OFR2 gives CoNiAs in P-62m a volume of 11.8 Å³/atom.